Calculated properties

When Sr3Au4Sb4 (space group Immm) is calculated with r²SCAN+rVV10, the imaginary part of the dielectric constant due to interband transitions at 0.5 eV is 29, the imaginary part of the dielectric constant due to interband transitions at 0.75 eV is 36, the imaginary part of the dielectric constant due to interband transitions at 1 eV is 22, the imaginary part of the dielectric constant due to interband transitions at 1.25 eV is 12, the imaginary part of the dielectric constant due to interband transitions at 1.5 eV is 11 and the imaginary part of the dielectric constant due to interband transitions at 2 eV is 16.